First-principles data

Task: estimate the r2SCAN result for Ag2MnV2Se6 (#12).
Answer: field gradient Vzz (V) -0.57 ×10²¹ V/m², field gradient's asymmetry (V) 0.38, quadrupole coupling size (V) 0.717 MHz and highest NQR line (V) 0.151 MHz

Q: What does r2SCAN give for Hf2Ni2P3 (#12)?
A: The mean Bader charge (Hf) is 1.78 e, the mean Bader charge (Ni) is -0.01 e and the mean Bader charge (P) is -1.18 e.

Q: What does TM give for ScMnSi (P4/nmm)?
A: The calculated band gap is 0.00 eV.

Task: estimate the r2SCAN result for IrAu2Zn8 (Immm).
Answer: permittivity at 633 nm (ε1) -8.4 and permittivity at 633 nm (ε2) 17